Computed values

When SmScS$_2$ in R-3m is calculated with r2SCAN, the unit cell volume (hexagonal axes, Z = 3) is 241.4 Å³.

We ran r2SCAN on Ga$_3$PAs$_2$ in P3m1 and found that its unit cell volume is 131.3 Å³ and its number of formula units Z is 1.

We ran SOGGA on Pb4SnTe5 in R-3m and found that its volume of the conventional unit cell (hexagonal axes) is 971.9 Å³ and its number of atoms in the cell is 30.

We ran PBEsol on La$_2$ZrScBiSb in Imm2 and found that its conventional cell volume (Z = 2) is 336.2 Å³ and its volume per atom is 28.01 Å³.

When GaAl3As4 in Pm is calculated with PBEsol, the unit cell volume is 183.0 Å³, the number of formula units Z is 1 and the volume per atom is 22.87 Å³.

When Pt$_3$Zn$_8$ in C2/m is calculated with r2SCAN, the cell volume V is 307.8 Å³, the number of formula units Z is 2 and the volume per atom is 13.99 Å³.

We ran PBEsol on BaSnN$_2$ in P4/nmm and found that its cell volume (Z = 2) is 140.5 Å³.

When Ga2HfTaN5 in Pmn21 is calculated with r2SCAN, the volume of the unit cell is 423.0 Å³ and the number of atoms in the cell is 36.

We ran PBE on Zn$_4$S$_3$Se in Amm2 and found that its unit cell volume is 336.2 Å³ and its number of formula units Z is 2.

We ran PBEsol on WRuN in R3m and found that its cell volume V (hexagonal axes) is 102.9 Å³, its number of formula units Z is 3 and its volume per atom is 11.44 Å³.

We ran r2SCAN on Sr$_6$Pd$_3$Ag in P2$_1$/m and found that its unit cell volume is 693.0 Å³ and its number of formula units Z is 2.

We ran PBEsol on trimolybdenum phosphide in I-42m and found that its unit cell volume (Z = 8) is 455.1 Å³.

When Os$_2$HfSn in Fm-3m is calculated with r²SCAN+rVV10, the unit cell volume is 265.0 Å³ and the number of formula units Z is 4.

When CsCl-type RhZr is calculated with MACE-MPA-0 (machine-learned potential), the unit-cell volume (2 atoms) is 36.06 Å³.

We ran LDA on SbAsO$_4$ in I4$_1$/a and found that its volume of the conventional unit cell is 281.8 Å³ and its number of formula units Z is 4.

We ran r²SCAN+rVV10 on silver bismuth selenide in I4$_1$/amd and found that its volume of the unit cell is 393.0 Å³, its number of formula units Z is 4 and its volume per atom is 24.56 Å³.